Calculated properties

Ca4 Se5 Y1 (I4/m) by SevenNet-0 (machine-learned potential) -> C44 19.39 GPa, ν_VRH 0.286, vL (polycrystal) 4.647 km/s, S-wave velocity of the polycrystalline material 2.545 km/s, Debye temperature ΘD from the average sound velocity 284.6 K
Ga1 Ni2 Ru1 (P4/mmm) by MACE-MPA-0 (machine-learned potential) -> C44 97.33 GPa, ν_VRH 0.334
Au1 C2 Nb4 Si1 (P-6m2) by PET-MAD-S 1.6 (machine-learned potential) -> C44 96.15 GPa, ν_VRH 0.331, vL (polycrystal) 5.707 km/s, S-wave velocity of the polycrystalline material 2.869 km/s, Debye temperature ΘD from the average sound velocity 393.8 K
RuPt3 (Pm-3m) by GGA-PBEsol -> C44 150.8 GPa, ν_VRH 0.323, vL (polycrystal) 4.880 km/s, S-wave velocity of the polycrystalline material 2.494 km/s, Debye temperature ΘD from the average sound velocity 340.5 K
Bi2 In5 P1 Sb2 (R3m) by MACE-MPA-0 (machine-learned potential) -> C44 10.94 GPa, ν_VRH 0.353, vL (polycrystal) 3.106 km/s, S-wave velocity of the polycrystalline material 1.481 km/s, Debye temperature ΘD from the average sound velocity 151.3 K
Ta3 V1 W2 (P4/mmm) by SevenNet-l3i5 (machine-learned potential) -> C44 46.42 GPa, ν_VRH 0.400, vL (polycrystal) 4.339 km/s, S-wave velocity of the polycrystalline material 1.769 km/s, Debye temperature ΘD from the average sound velocity 233.8 K
N3 Nb2 Ti2 (I4/mmm) by PET-OMat-S (machine-learned potential) -> C44 103.2 GPa, ν_VRH 0.277, vL (polycrystal) 8.039 km/s, S-wave velocity of the polycrystalline material 4.468 km/s, Debye temperature ΘD from the average sound velocity 655.7 K
TaZr2Mo5 (I4/mmm) by PET-OMAD-S (machine-learned potential) -> C44 35.17 GPa, ν_VRH 0.381, vL (polycrystal) 4.781 km/s, S-wave velocity of the polycrystalline material 2.100 km/s, Debye temperature ΘD from the average sound velocity 275.5 K
F1 Po1 Rb3 (Pm-3m) by LDA -> C44 13.07 GPa, ν_VRH 0.255, vL (polycrystal) 2.958 km/s, S-wave velocity of the polycrystalline material 1.696 km/s, Debye temperature ΘD from the average sound velocity 178.6 K
Al1 Li1 S4 Zn2 (I-42m) by PET-MAD-S 1.6+D3(BJ) (machine-learned potential) -> C44 42.94 GPa, ν_VRH 0.296, vL (polycrystal) 5.709 km/s, S-wave velocity of the polycrystalline material 3.073 km/s, Debye temperature ΘD from the average sound velocity 381.2 K
P1 Si1 Tl1 (R3m) by GGA-PBEsol -> C44 29.50 GPa, ν_VRH 0.270, vL (polycrystal) 4.276 km/s, S-wave velocity of the polycrystalline material 2.400 km/s, Debye temperature ΘD from the average sound velocity 274.3 K
chalcopyrite BeSiAs2 (I-42d) by GGA-PBEsol -> C44 70.92 GPa, ν_VRH 0.215, vL (polycrystal) 6.228 km/s, S-wave velocity of the polycrystalline material 3.754 km/s, Debye temperature ΘD from the average sound velocity 464.1 K